Calculated properties

r2SCAN+rVV10 gives Sc₂CuSi (P2₁/m) a net magnetization of 0.2 μ_B/atom.

r2SCAN meta-GGA predicts that La₁₀Ga₃Ge₃ (P6̄2m) has a La 5d projected DOS at the Fermi level (states/eV per La atom) of 0.57, a La 4f projected DOS at the Fermi level (states/eV per La atom) of 0.069, a Ga 4s projected DOS at the Fermi level (states/eV per Ga atom) of 0.015, a Ga 4p projected DOS at the Fermi level (states/eV per Ga atom) of 0.53, a Ge 4s projected DOS at the Fermi level (states/eV per Ge atom) of 0.011 and a Ge 4p projected DOS at the Fermi level (states/eV per Ge atom) of 0.25.

r2SCAN shifted to the HSE06 gap predicts that Rb2AgInF6 (Fm-3m) has a long-wavelength limit of the optical refractive index n_∞ of 1.51, an optical permittivity ε_opt of 2.28, a n at 589 nm of 1.52, a V_d of 54, an energy at which direct absorption first reaches 1 per micrometre of 4.47 eV and a calculated E_onset − E_g of 0.74 eV.

DFT (PBEsol) predicts that a manganese-on-titanium substitution (next to 1 Rh, 1 Ta and 9 Ti) in Ti₈Ta₂Rh (P1̄) (on 1 of 24 sublattice sites) has a near-Fermi-level density of states (DOS, window half-width ≈ 0.4 eV) of 1.325 states/eV per atom.

HSE06 hybrid DFT gives Ni₅O₆ (C2/m) a calculated E_g of 1.6 eV.

r2SCAN meta-GGA predicts that V9W4 (R-3m) has an average QTAIM charge of V of 0.32 e and an average QTAIM charge of W of -0.72 e.

r2SCAN meta-GGA gives Sc3TaMn8 (P1) an electric field gradient V_zz at Ta of 5.20 ×10²¹ V/m², a quadrupole asymmetry parameter for tantalum of 0.67, an absolute value of eQV_zz/h at the tantalum nucleus of 398 MHz and a highest zero-field quadrupole resonance frequency of the Ta nuclei of 81.3 MHz.

HSE06 hybrid DFT predicts that Ag on Ca's site in CaAgBi (P63mc) has an acceptor ionization energy (0/-1) of 0.00 eV and an E_c − ε(0/-1) of 0.13 eV.

r2SCAN + SOC predicts that BaYAlSe₄ (P2₁/m) has a magnitude of the valence-band spin splitting of 0.00 meV, a coefficient α of the SOC-induced valence-band spin splitting of 0.00 eV Å, a CB spin splitting of 0.00 meV and a conduction band spin splitting parameter α_c of 0.00 eV Å.

r2SCAN meta-GGA predicts that Rb₃Ba₂PaO₆ (C2/m) has an electron mass parallel to the b-axis of 3.2 m₀, an electron effective mass at 6° from the normal to the bc plane of 3.9 m₀ and an electron effective mass m_e* at 6° from c of 5.2 m₀.

r2SCAN meta-GGA predicts that CaTi₂Rh₂ (I4/mmm) has a volume-normalised absorption cross-section of a small spherical particle in water over 400–700 nm of 13 μm²/μm³ and a volume-normalised absorption cross-section of a small spherical particle in water over 700–1350 nm of 6.2 μm²/μm³.

r2SCAN meta-GGA gives CaTiGeO₅ (C2/c) an atomic volume of 12 Å³ per atom.

r2SCAN+U predicts that pyrophanite (MnTiO₃) (R3̄) has a VB1–VB2 splitting in the spin channel of the VBM of 0.11 eV.

HSE06 hybrid DFT gives TlGdOSe (P4/nmm) a calculated E_g of 1.3 eV.

r2SCAN+rVV10 predicts that Mg2Ga2Se4S (P-3m1) has a phonon free energy F_ph(50 K) of 33 meV/atom, a phonon free energy F_ph(100 K) of 29 meV/atom, a phonon free energy F_ph(200 K) of 10 meV/atom, a phonon free energy F_ph(298 K) of -19 meV/atom, a phonon free energy F_ph(600 K) of -151 meV/atom and a phonon free energy F_ph(1000 K) of -385 meV/atom.

r2SCAN meta-GGA gives the (001) surface plane of HoRuSi (Pnma) (outermost layer Ho, subsurface Si) a surface energy γ of 1.7 J/m².

r2SCAN+rVV10 with HSE06 band edges gives a phosphorus monovacancy in CuP₂Se (Pbca) (Wyck. 8c, x/a = 0.2, y/b = 0.52, z/c = 1.0) (remark: further charges may be stable) a zero-phonon energy for hole capture at a centre of charge -2 of 1.19 eV, a reorganization energy for hole capture by the q = -2 defect of 0.30 eV, an avg. phonon energy (h⁺ capture at q = -2) of 11 meV, a lower bound to the Huang-Rhys S factor for hole capture at a centre in charge state -2 of 26.7, a classical nonradiative hole-trapping barrier (defect charge -2 before capture) of 0.64 eV and an emission peak energy for radiative hole capture in charge state -2 of 0.88 eV.

PET-OMAD-S (machine-learned potential) gives a neutral Hf vacancy in Ti2HfNb2C5 (R3m) (40-atom cell, from the pure elements) (remark: doubtful: the cell's symmetry or starting geometry may have kept it from a lower structure) an E_form of 7.8 eV.

r2SCAN meta-GGA gives a random alloy of Cr₂.₂₅Nb₀.₇₅B₄ (Immm) an average Cr–B bond length of 2.29 angstrom and an average Nb–B bond length of 2.35 angstrom.

r2SCAN meta-GGA gives Zr₁₀Ni₁₀Cu₃Sn₄Bi₉ (R3) a calculated density of 8.83 g cm⁻³, an energy above the convex hull of competing phases of 29 meV/atom and an energy of cohesion of 4.60 eV atom⁻¹.

r2SCAN meta-GGA gives Sr₂(O₂)F₂ (C2/m) an electron mass parallel to the b-axis of 0.48 m₀, an electron effective mass m_e* at 20° from c of 2.0 m₀ and an electron effective mass at 20° from the normal to the bc plane of 6.2 m₀.

HISS predicts that BaMgAg2In2 (P-3m1) has a calculated E_g of 0.0 eV.

r2SCAN meta-GGA gives Cs2Cu3TiF12 (P21/c) a single-axis rms displacement u_rms (Cs, 298 K) of 0.171 angstrom, a single-axis rms displacement u_rms (Cu, 298 K) of 0.103 angstrom, a single-axis rms displacement u_rms (Ti, 298 K) of 0.106 angstrom and a single-axis rms displacement u_rms (F, 298 K) of 0.152 angstrom.

r2SCAN+U shifted to the HSE06 gap gives FeP₂TeO₈ (P1̄) an energy at which direct absorption first reaches 1 per micrometre of 3.37 eV, a calculated E_onset − E_g of 0.27 eV, an energy at which direct absorption first reaches 10 per micrometre of 4.96 eV, an α_direct at λ = 589 nm of 0.00 per μm and an ideal solar conversion efficiency of a 0.5 micron thick PV cell without phonon-assisted absorption of 1.3 %.

PET-OMAD-S (machine-learned potential) predicts that RbLiZnSe₂ (I4̄m2) has a B_0 of 27 GPa.

r2SCAN meta-GGA predicts that Zr7Te (Fm-3m) has a plasma energy ħω_p of 4.71 eV, a Fermi-surface rms average of v_F of 4.50 ×10⁵ m/s and a ρ·λ of 10.6 ×10⁻¹⁶ Ω m².

r2SCAN meta-GGA predicts that ordered Sr₀.₂₅Ca₀.₇₅Si (Pmm2) has a ΔH_f of -0.6 eV atom⁻¹.

r2SCAN + SOC gives electrons in ordered Cd₀.₅Zn₀.₅Se (P4̄m2) a Seebeck coefficient α for a doping density of 1e+18/cm³ at room temperature of -219 uV/K and a Seebeck coefficient α for a doping density of 1e+19/cm³ at room temperature of -75 uV/K.

r2SCAN meta-GGA gives BaMgIr (P4/nmm) a calculated band gap including spin-orbit coupling of 0.00 eV.

r2SCAN with HSE06 band edges gives a fluorine-on-oxygen substitution in Mg₃V₂O₈ (R3̄m) (Wyckoff site 18h, x = 0.15, y = 0.85, z = 0.58, growth conditions giving the lowest defect formation energy) a formation energy (charge +1, Fermi level at VBM) of -2.00 eV and a formation energy (charge 0, Fermi level at VBM) of 1.06 eV.

HISS predicts that SrRh₂Sn₂ (I4/mmm) has a near-Fermi-level density of states (DOS, window half-width ≈ 0.2 eV) of 0.248 states/eV per atom.

r2SCAN+rVV10 with HSE06 band edges gives Rh(111) deposited on rutile-structured ZnF₂(100) an n-type barrier height of 2.14 eV.